Computed values

compound; space group; method; ρ(300 K) [uOhm cm]
AlMnRh2; Fm-3m; DFT (PBEsol); 21